Calculated properties

[r2SCAN+rVV10 with HSE06 band edges] YOF(0001) with a Cu(111) overlayer: ΦBn = 3.31 eV
[r2SCAN with HSE06 band edges] Li/Si(111) metal-semiconductor junction: ΦBn = 0.249 eV, ΦBp = 0.870 eV
[r2SCAN+rVV10 with HSE06 band edges] VS2/1L-phosphorene (remark: this method failed a lab check: a barrier's change between two contacts, against spectra): ΦBn = 1.29 eV, ΦBp = 0.227 eV
[r2SCAN with HSE06 band edges] HfN/3C-SiC(110) metal-semiconductor junction (remark: this method failed its lab check): ΦBn = 0.93 eV, ΦBp = 1.29 eV
[r2SCAN+rVV10 with HSE06 band edges] AlP(110) (F-43m) contacted by Mo2N(001) (I41/amd) (remark: this method failed a lab check: a barrier's change between two metals on one substrate): ΦBn = 0.760 eV, ΦBp = 1.50 eV
[r2SCAN with HSE06 band edges] CaAu5 on β-Ga2O3(100) (remark: this method failed its lab check): ΦBn = 0.32 eV, ΦBp = 3.87 eV
[r2SCAN+rVV10 with HSE06 band edges] Cmcm CaAg(010) on P-3m1 Nd2O2Se(0001) (remark: this method failed a lab check: a barrier's change between two metals on one substrate; 4f levels left out): ΦBn = 0.30 eV, ΦBp = 2.68 eV
[r2SCAN with HSE06 band edges] ScNiSi/β-Ga2O3(001) metal-semiconductor junction (remark: this method failed its lab check): ΦBn = -0.16 eV, ΦBp = 4.34 eV
[r2SCAN with HSE06 band edges] Ga on 4H-SiC(000-1) (remark: this method failed its lab check): ΦBn = 2.28 eV, ΦBp = 0.86 eV
[r2SCAN with hybrid band edges] a-Nb0.7Zr0.3O2.35 on GaN (remark: a learned potential made the glass; this method failed a lab check: barrier for electrons): ΔEc (Nb0.7Zr0.3O2.35 minus GaN) = 0.908 eV